Calculated properties

When La3P2 (P-3m1) is calculated with r2SCAN+rVV10, the CIELAB lightness is 58, the a* is -5, the b* (CIELAB color) is -11 and the colour coordinate C* (CIELAB) is 12. We ran r2SCAN+U+rVV10 on WNaBr6 (C2/c) and found that its principal EFG component V_zz at the Na site is 0.34 ×10²¹ V/m², its electric field gradient asymmetry η at the sodium nucleus is 0.59, its magnitude of the Na quadrupole coupling constant is 0.862 MHz, its highest-frequency Na NQR line is 0.455 MHz, its principal EFG component V_zz at the W site is 19.8 ×10²¹ V/m² and its electric field gradient asymmetry η at the tungsten nucleus is 0.37. When Zn2Ag6Ba (P4/mmm) is calculated with DFT (r2SCAN), the DOS(E_F) is 0.41 per eV per atom. We ran DFT (r2SCAN) on Ti3NbV8 (R3m) and found that its average net Bader charge per Ti atom is 1.10 e, its average net Bader charge per Nb atom is 0.16 e and its average net Bader charge per V atom is -0.43 e. We ran r2SCAN + spin-orbit coupling on holes in In2Ca3P4 (Pnnm) and found that its thermoelectric power (TEP) at 600 K with doping of 1e+18 per cubic centimetre is 503 μV/K, its thermoelectric power (TEP) at 600 K with doping of 1e+19 per cubic centimetre is 311 μV/K, its thermoelectric power (TEP) at 600 K with doping of 1e+20 per cubic centimetre is 157 μV/K and its thermoelectric power (TEP) at 600 K with doping of 1e+21 per cubic centimetre is 71 μV/K. When Pb2ScTaO6 (P4/mmm) (on the lattice of Pb2AlTaO6) is calculated with HLE17, the calculated minimum vertical band gap is 1.880 eV. We ran r2SCAN+rVV10 on InSiTe (R-3m) and found that its calculated lowest direct bandgap is 0.61 eV and its calculated fundamental gap including spin–orbit effects is 0.50 eV. When AlGaSb2 (Pmm2) is calculated with hybrid DFT (HSE06), the calculated VBM–CBM gap is 1.26 eV. When Cu2ZnSiSe4 (I-4) (at 600 K) is calculated with DFT (r2SCAN), the frequency at 50% cumulative lattice thermal conductivity is 30 1/cm and the frequency at 90% cumulative lattice thermal conductivity is 63 1/cm. We ran r2SCAN+rVV10 on a Ta_Nb center in MoNbSeTe3 (P3m1) (1 out of 4) (remark: doubtful) and found that its N(E) within ~0.4 eV of E_F is 0.338 states/eV per atom and its total magnetic moment per cell is 3.332 Bohr magnetons. When Al2SrAs2 (R-3m) (at T = 300 K) is calculated with r2SCAN+rVV10, the frequency at 50% cumulative lattice thermal conductivity is 80 1/cm and the frequency at 90% cumulative lattice thermal conductivity is 139 1/cm. We ran DFT (r2SCAN) on Be6Ir7U4 (Im-3m) and found that its maximum local magnetic moment is 1.43 Bohr magnetons, its magnetic polarization J is 0.00 T, its absolute DOS spin polarization at E_F is 0.00 % and its magnetic energy difference ΔE = E_other − E_FM (lowest-energy other order) is -6 meV per magnetic atom.